Computed values

Calculations on the (101) surface of monoclinic cobalt silicide (CoSi) (space group P2$_{1}$/c) (spin polarization neglected) with r2SCAN yield an electron work function of 4.88 eV. Measurements on CoSi (P213) find a work function of 4.87 eV (polycrystal).